Simulation summary

## β-Ga2O3 [C2/m], Sn on Ga's site next to interstitial O
r2SCAN results
binding energy (positive if they attract) (Sn_Ga(+1) + O_i(+1) → Sn_Ga–O_i(+2)): -0.42 eV
binding energy (positive if they attract) (Sn_Ga(+1) + O_i(-2) → Sn_Ga–O_i(-1)): 1.27 eV

## FePd₃ [Imm2]
r2SCAN results
colour CIELAB (L*): 84
colour CIELAB (a*): 1
colour CIELAB (b*): 2
colour CIELAB (C*): 2

## SnSbSe₄ [P2/m]
r²SCAN+rVV10 results
interband ε2 (0.5 eV): 0.00
interband ε2 (0.75 eV): 0.03
interband ε2 (1 eV): 4.3
interband ε2 (1.25 eV): 7.1
interband ε2 (1.5 eV): 4.5
interband ε2 (2 eV): 4.4

## Ba₃Bi₂FeO₉ [P3̄m1], 300 K
r²SCAN+U results
frequency below which heat is carried (50%): 78 cm-1
frequency below which heat is carried (90%): 266 cm-1